Li₂(N₃)Cl in P2₁/m / DFT-PBE / total magnetic moment 0.00 μB/formula unit
Tl₂SnAs₂Se₆ in P3̄ / r²SCAN+rVV10 / total magnetic moment 0.00 μB/formula unit
Pd₂MgNiO₄ in C2/m / DFT-PBE / total magnetic moment 0.12 μB/formula unit
ScFeSi in P6̄2m / DFT-PBEsol / total magnetic moment 0.22 μB/formula unit
TiVRuSn in F4̄3m / r²SCAN+D3(BJ) / total magnetic moment 2.99 μB/formula unit
MnPd₆Au₂ in C2/m / PBEsol+SOC / total magnetic moment 4.91 μB/formula unit
antiperovskite Mn3PdN in Pm-3m / DFT-PBEsol (remark: not the ground state) / total magnetic moment 8.77 μB/formula unit
CoAuO₂ in R3̄m / DFT-PBEsol / total magnetic moment 0.00 μB/formula unit
CuSnF₆ in I4/m / HLE17 (remark: another spin order may be lower) / total magnetic moment 1.00 μB/formula unit
Li₂NiSi₃ in P6₃/mmc / DFT-r2SCAN / total magnetic moment 0.00 μB/formula unit
CaW₂O₆ in Pnma / DFT-r2SCAN (remark: the magnetic order is undecided) / total magnetic moment 0.00 μB/formula unit
WIr₂Co in Amm2 / DFT-PBEsol / total magnetic moment 0.44 μB/formula unit
TaWB in Cmcm / DFT-r2SCAN / total magnetic moment 0.00 μB/formula unit
PbNbS2 in P-6m2 / DFT-r2SCAN / total magnetic moment 0.00 μB/formula unit
InGaAl2O6 in Pna21 / DFT-r2SCAN / total magnetic moment 0.00 μB/formula unit
MgSiBP₃ in Cc / DFT-r2SCAN / total magnetic moment 0.00 μB/formula unit
Cu₄Al₃Te₇ in C2 / DFT-r2SCAN / total magnetic moment 0.00 μB/formula unit
Cs₂Tl₂V₂O₇ in P3̄m1 / DFT-r2SCAN / total magnetic moment 0.00 μB/formula unit
Cu₃BSe₄ in I4̄2m / DFT-r2SCAN / total magnetic moment 0.00 μB/formula unit
CeWO₄Cl in Pc / DFT-r2SCAN (remark: in its own antiferromagnetic order) / total magnetic moment 0.00 μB/formula unit
AlZr₃GeSiSe₃ in Pm / DFT-r2SCAN / total magnetic moment 0.00 μB/formula unit
LiCr₂F₆ in C2 / DFT-r2SCAN / total magnetic moment 7.00 μB/formula unit
Gd2Ni2O5 in P21/m / DFT-r2SCAN / total magnetic moment 0.00 μB/formula unit
Tl(OH)F₂·H₂O in Cm / r²SCAN+rVV10 / total magnetic moment 0.00 μB/formula unit
Co₃Ge in P6₃/mmc / DFT-r2SCAN / total magnetic moment 4.37 μB/formula unit
BaMnCl6 in C2/c / r²SCAN+U+rVV10 / total magnetic moment 3.00 μB/formula unit
TiNb₂O₄ in Cm / r²SCAN+U / total magnetic moment 0.17 μB/formula unit
FeCo₃Ni₈O₁₆ in R3m / DFT-r2SCAN (remark: another spin order may be lower) / total magnetic moment 4.98 μB/formula unit
MnFe3 in R-3m / DFT-PBEsol (remark: another spin order may be lower) / total magnetic moment 7.08 μB/formula unit
rock-salt BaO / DFT-HSE06 / total magnetic moment 0.00 μB/formula unit
LiSi2N3 in Cmc21 / DFT-HSE06 / total magnetic moment 0.00 μB/formula unit
Ca₁₆Si₇PoO₃₂ in Pm / PBE0 / total magnetic moment 0.00 μB/formula unit